Calculated properties

formula; space group; method; result
ZnPd(NH3)4(C2O4)2·4H2O; I222; r2SCAN+rVV10; "mean atoms-in-molecules (AIM) charge on N -1.12 e; mean atoms-in-molecules (AIM) charge on H 0.53 e; mean atoms-in-molecules (AIM) charge on Zn 1.44 e; mean atoms-in-molecules (AIM) charge on Pd 0.75 e; mean atoms-in-molecules (AIM) charge on C 1.74 e; mean atoms-in-molecules (AIM) charge on O -1.28 e"
Ca4Al3CrSiBO14; P1; r2SCAN+U; "mean atoms-in-molecules (AIM) charge on Ca 1.64 e; mean atoms-in-molecules (AIM) charge on Al 2.56 e; mean atoms-in-molecules (AIM) charge on Cr 1.97 e; mean atoms-in-molecules (AIM) charge on Si 3.31 e; mean atoms-in-molecules (AIM) charge on B 2.42 e; mean atoms-in-molecules (AIM) charge on O -1.57 e"
Rb2KTaSe4; I-42m; r2SCAN+rVV10; "mean atoms-in-molecules (AIM) charge on Rb 0.81 e; mean atoms-in-molecules (AIM) charge on K 0.82 e; mean atoms-in-molecules (AIM) charge on Ta 1.86 e; mean atoms-in-molecules (AIM) charge on Se -1.07 e"
Na4LaCe3S8; R-3m; r²SCAN; "mean atoms-in-molecules (AIM) charge on Na 0.87 e; mean atoms-in-molecules (AIM) charge on La 1.91 e; mean atoms-in-molecules (AIM) charge on Ce 1.88 e; mean atoms-in-molecules (AIM) charge on S -1.38 e"
Sr4V2O9; P-3c1; r²SCAN; "mean atoms-in-molecules (AIM) charge on Sr 1.60 e; mean atoms-in-molecules (AIM) charge on V 2.36 e; mean atoms-in-molecules (AIM) charge on O -1.24 e"
TiMnAl6; P4/mmm; r²SCAN; "mean atoms-in-molecules (AIM) charge on Ti 0.88 e; mean atoms-in-molecules (AIM) charge on Mn -0.88 e; mean atoms-in-molecules (AIM) charge on Al 0.00 e"
CsLiPtCl6; P312; r2SCAN+rVV10; "mean atoms-in-molecules (AIM) charge on Cs 0.90 e; mean atoms-in-molecules (AIM) charge on Li 0.91 e; mean atoms-in-molecules (AIM) charge on Pt 1.10 e; mean atoms-in-molecules (AIM) charge on Cl -0.48 e"
Tl3AtCl2; C2/c; r2SCAN+rVV10; "mean atoms-in-molecules (AIM) charge on Tl 0.66 e; mean atoms-in-molecules (AIM) charge on At -0.49 e; mean atoms-in-molecules (AIM) charge on Cl -0.74 e"
Mn8O13F3; Pm; r2SCAN+U; "mean atoms-in-molecules (AIM) charge on Mn 2.00 e; mean atoms-in-molecules (AIM) charge on O -1.06 e; mean atoms-in-molecules (AIM) charge on F -0.73 e"
LiCu2O2; Pnma; r2SCAN+U; "mean atoms-in-molecules (AIM) charge on Li 0.90 e; mean atoms-in-molecules (AIM) charge on Cu 0.79 e; mean atoms-in-molecules (AIM) charge on O -1.24 e"
V11Fe; Immm; r²SCAN; "mean atoms-in-molecules (AIM) charge on V 0.11 e; mean atoms-in-molecules (AIM) charge on Fe -1.21 e"
La3Pt8Sn3; C2/m; r²SCAN; "mean atoms-in-molecules (AIM) charge on La 1.71 e; mean atoms-in-molecules (AIM) charge on Pt -0.91 e; mean atoms-in-molecules (AIM) charge on Sn 0.73 e"
CaIn12Sn6; R-3; r²SCAN; "mean atoms-in-molecules (AIM) charge on Ca 1.31 e; mean atoms-in-molecules (AIM) charge on In 0.05 e; mean atoms-in-molecules (AIM) charge on Sn -0.31 e"
ZrMn2GeC; Cmcm; r²SCAN; "mean atoms-in-molecules (AIM) charge on Zr 1.87 e; mean atoms-in-molecules (AIM) charge on Mn 0.44 e; mean atoms-in-molecules (AIM) charge on Ge -0.95 e; mean atoms-in-molecules (AIM) charge on C -1.81 e"
YCrOTe2; C2/m; r²SCAN; "mean atoms-in-molecules (AIM) charge on Y 2.08 e; mean atoms-in-molecules (AIM) charge on Cr 1.12 e; mean atoms-in-molecules (AIM) charge on O -1.42 e; mean atoms-in-molecules (AIM) charge on Te -0.89 e"
Eu3PbN; Pm-3m; r2SCAN+rVV10; "mean atoms-in-molecules (AIM) charge on Eu 1.30 e; mean atoms-in-molecules (AIM) charge on Pb -2.07 e; mean atoms-in-molecules (AIM) charge on N -1.83 e"
ordered Zr0.5Ti1.5Cu; P4mm; r²SCAN; "mean atoms-in-molecules (AIM) charge on Zr 0.38 e; mean atoms-in-molecules (AIM) charge on Cu -1.23 e"
BaTi3Bi4; Fmmm; r2SCAN+rVV10; "mean atoms-in-molecules (AIM) charge on Ba 1.20 e; mean atoms-in-molecules (AIM) charge on Ti 0.97 e; mean atoms-in-molecules (AIM) charge on Bi -1.03 e"
RhPt2Cu; Cmmm; r²SCAN; "mean atoms-in-molecules (AIM) charge on Rh 0.14 e; mean atoms-in-molecules (AIM) charge on Pt -0.28 e; mean atoms-in-molecules (AIM) charge on Cu 0.43 e"
LiTlPb2Br6; R3; r2SCAN+rVV10; "mean atoms-in-molecules (AIM) charge on Li 0.92 e; mean atoms-in-molecules (AIM) charge on Tl 0.68 e; mean atoms-in-molecules (AIM) charge on Pb 1.21 e; mean atoms-in-molecules (AIM) charge on Br -0.67 e"
Sr2P2Se6; R-3; r2SCAN+rVV10; "mean atoms-in-molecules (AIM) charge on Sr 1.55 e; mean atoms-in-molecules (AIM) charge on P 0.41 e; mean atoms-in-molecules (AIM) charge on Se -0.65 e"
Ba2MgAu4Sb3; P-4m2; r2SCAN+rVV10; "mean atoms-in-molecules (AIM) charge on Ba 1.30 e; mean atoms-in-molecules (AIM) charge on Mg 1.49 e; mean atoms-in-molecules (AIM) charge on Au -1.00 e; mean atoms-in-molecules (AIM) charge on Sb -0.03 e"
Sc2MgPd9; P4/mmm; r²SCAN; "mean atoms-in-molecules (AIM) charge on Sc 1.66 e; mean atoms-in-molecules (AIM) charge on Mg 1.61 e; mean atoms-in-molecules (AIM) charge on Pd -0.55 e"
PdTeSe2; P2/c; r²SCAN; "mean atoms-in-molecules (AIM) charge on Pd 0.28 e; mean atoms-in-molecules (AIM) charge on Te 0.16 e; mean atoms-in-molecules (AIM) charge on Se -0.22 e"